monoclinic LaVO<sub>4</sub> (at 300 K) was studied in r2SCAN, where its size of cubic forces relative to harmonic forces in per cent for classical thermal motion equals 15, its percentage contribution of four-phonon processes to the scattering of heat-carrying phonons equals 9 and its percent of lattice heat conduction due to interband phonon tunneling equals 19. Within r2SCAN, Ba<sub>2</sub>MgSeO<sub>6</sub> (Fm-3m, no. 225) (at 600 K) is found to have a size of cubic forces relative to harmonic forces in per cent for classical thermal motion of 19, a percentage contribution of four-phonon processes to the scattering of heat-carrying phonons of 15 and a percent of lattice heat conduction due to interband phonon tunneling of 10. Within r2SCAN+U, MnCrF<sub>5</sub> (C2/c, no. 15) (at 300 K) is found to have a size of cubic forces relative to harmonic forces in per cent for classical thermal motion of 18, a percentage contribution of four-phonon processes to the scattering of heat-carrying phonons of 28 and a percent of lattice heat conduction due to interband phonon tunneling of 33. InGaS<sub>3</sub> (Cmc2<sub>1</sub>, no. 36) (at 300 K) was studied in r2SCAN+rVV10, where its size of cubic forces relative to harmonic forces in per cent for classical thermal motion equals 18, its percentage contribution of four-phonon processes to the scattering of heat-carrying phonons equals 5 and its percent of lattice heat conduction due to interband phonon tunneling equals 2.